First-principles data

Ag2PbGeS4 in Ama2 by PET-MAD-S 1.6 (machine-learned potential) -> conventional cell volume (32 atoms) 800.4 Å³, volume per atom 25.01 Å³
rubidium calcium fluoride (RbCaF<sub>3</sub>) in I4/mcm by HSE06 -> unit-cell volume (Z = 4) 357.0 Å³
Ag<sub>2</sub>ZnGeTe<sub>4</sub> in I-4 by HSE06+D3 -> unit cell volume (Z = 2) 465.1 Å³
Cu<sub>3</sub>TaTe<sub>2</sub>Se<sub>2</sub> in Cmm2 by HSEsol -> unit cell volume 387.4 Å³, number of atoms in the cell 16
ZnSiTe3 in Pcca by r²SCAN+rVV10 -> unit cell volume (20 atoms) 644.6 Å³, volume per atom 32.23 Å³
PdNiGe<sub>2</sub> in Pmn2<sub>1</sub> by PET-OMat-S (machine-learned potential) -> unit-cell volume (Z = 2) 121.8 Å³
FrKI<sub>2</sub> in R-3m by r2SCAN -> volume of the conventional unit cell (hexagonal axes, 12 atoms) 635.2 Å³
CaTaN<sub>2</sub> in R-3m by r2SCAN -> cell volume (hexagonal axes, Z = 3) 144.2 Å³, volume per atom 12.01 Å³
SrAcGaTiO<sub>6</sub> in P4<sub>2</sub>/mmc by PBE0 -> cell volume V 240.4 Å³, number of formula units Z 2
Sc<sub>2</sub>InSe in R-3m by SevenNet-l3i5 (machine-learned potential) -> cell volume (hexagonal axes) 264.4 Å³, number of atoms in the cell 12
WRh<sub>2</sub> in Immm by HISS -> unit-cell volume 84.16 Å³, number of atoms in the cell 6
Cs2K2BeAs2 in R-3m by PBEsol -> cell volume V (hexagonal axes) 794.0 Å³, number of formula units Z 3
vanadium diboride (VB<sub>2</sub>) in P6<sub>3</sub>/mmc by PBE -> unit cell volume (Z = 4) 100.2 Å³, volume per atom 8.350 Å³
InSb<sub>2</sub>Se<sub>4</sub>Br in C2/m by B3LYP (remark: it relaxed far from the starting structure) -> conventional cell volume 1150 Å³, number of atoms in the cell 32
ordered WSi<sub>0.5</sub>Ge<sub>1.5</sub> in Amm2 by WC -> volume of the unit cell (12 atoms) 175.7 Å³
Li<sub>4</sub>SrPt in P6/mmm by r2SCAN -> unit cell volume (6 atoms) 122.3 Å³, volume per atom 20.39 Å³
HgMg<sub>2</sub>ZnTe<sub>4</sub> in Pmm2 by r2SCAN -> unit cell volume 262.3 Å³, number of atoms in the cell 8
ScPt<sub>7</sub>Si<sub>2</sub> in I4/mmm by r2SCAN -> unit cell volume (20 atoms) 311.8 Å³
CuAu-ordered Ga<sub>0.5</sub>Al<sub>0.5</sub>N in P-4m2 by PET-MAD-S 1.6+D3(BJ) (machine-learned potential) -> cell volume V (4 atoms) 43.22 Å³
LaCoAuGa2 in P4/nmm by MACE-MPA-0 (machine-learned potential) -> unit-cell volume 195.2 Å³, number of atoms in the cell 10
MoGa<sub>4</sub> in Immm by PBEsol -> volume of the conventional unit cell 170.7 Å³, number of formula units Z 2
Dy4N2Se3 in C2/m by r2SCAN -> unit-cell volume 410.4 Å³, number of atoms in the cell 18
SiPN<sub>3</sub> in Cc by HSE06 -> volume of the conventional unit cell (Z = 4) 224.2 Å³
Ta7Cr in Cmmm by PBEsol -> unit cell volume 270.2 Å³, number of formula units Z 2
W<sub>3</sub>Ru<sub>3</sub>AgAl in Pmm2 by r²SCAN+SOC -> unit-cell volume 120.3 Å³, number of atoms in the cell 8
Ta<sub>2</sub>MoBAs in Cmcm by r²SCAN+rVV10 -> volume of the conventional unit cell (20 atoms) 292.0 Å³
GdTa3C4 in R-3m by r2SCAN -> conventional cell volume (hexagonal axes) 292.1 Å³, number of atoms in the cell 24
CaAuZn<sub>2</sub>Sn in I4mm by r2SCAN -> cell volume 214.2 Å³, number of atoms in the cell 10, volume per atom 21.42 Å³
RuSi<sub>2</sub> in Fm-3m by PBEsol -> unit cell volume 179.4 Å³, number of formula units Z 4
Y<sub>2</sub>CoVN<sub>4</sub> in Pmmm by r2SCAN -> cell volume V (Z = 1) 94.24 Å³
trinickel phosphide (Ni<sub>3</sub>P) in Pnma by r2SCAN -> volume of the conventional unit cell 173.4 Å³, number of formula units Z 4
Ce<sub>2</sub>O<sub>2</sub>Cl<sub>5</sub> in Cmmm by SevenNet-0 (machine-learned potential) -> volume of the unit cell 519.5 Å³, number of atoms in the cell 18